First-principles data

Formula; Symmetry; Functional; Result
tetragonal GdMn2AlAs; I4mm; DFT (PBEsol); "volume of the conventional unit cell 164.4 Å³; number of formula units Z 2; volume per atom 16.44 Å³"
hexagonal Hf9Os3IrSi; P6_3/mmc; r2SCAN meta-GGA; "volume of the unit cell 532.3 Å³; number of atoms in the cell 28"